Simulation summary

* Ga₄PAsSb₂ [P3m1]: PET-MAD-S 1.6 (machine-learned potential) volume of the unit cell (8 atoms) 201.1 Å³
* AlRu2O6 [P42/mnm]: DFT-r2SCAN unit cell volume 179.5 Å³, number of atoms in the cell 18
* Cs2Ba3(P2O7)2 [P212121]: r2SCAN+rVV10 conventional cell volume 1597 Å³, number of atoms in the cell 92
* Cu₅Ag [P4/mmm]: SCAN+rVV10 unit-cell volume (Z = 1) 73.21 Å³